Computed values

1. InNbO4 in C2/m: r2SCAN meta-GGA shortest Nb–O distance 1.80 angstrom, shortest In–O distance 2.08 angstrom
2. V2RhPt8 in C2/m, monoclinic: r2SCAN meta-GGA magnetization 0.12 T, spin polarization P at the Fermi energy 30 %
3. CaGdO2 in R-3m: r2SCAN meta-GGA electronic density of states at the Fermi level N(EF) 0.26 per eV per atom
4. Bi12NbO20 in I23: r2SCAN meta-GGA mean onsite force constant of the bismuth atoms 197 N/m, mean onsite force constant of the niobium atoms 680 N/m, mean onsite force constant of the oxygen atoms 142 N/m